compound	symmetry	case	method	median free path (heat carriers) [nm]	median speed (heat carriers) [km/s]	median lifetime (heat carriers) [ps]
AlCrMoO6	P42nm	T = 600 K	r²SCAN+U	21	4.3	3.8
GaAl3P4	P-43m	at 300 K	DFT (r2SCAN)	230	3.7	56
BiGaAl2S6	C2/c	T = 300 K	r²SCAN+rVV10	9.4	1.6	8.0
AgInSiSe4	I-4	T = 300 K	r²SCAN+rVV10	49	1.5	28
Ba3TeO6	R-3	T = 300 K	DFT (r2SCAN)	43	2.1	18
NaBa3TaS6	R-3c	at 600 K	r²SCAN+rVV10	16	2.2	7.0
ReO3F	P2/c	T = 300 K	r²SCAN+rVV10	11	1.7	8.1
Na5OsO6	C2/m	T = 300 K	DFT (r2SCAN)	9.1	2.6	3.8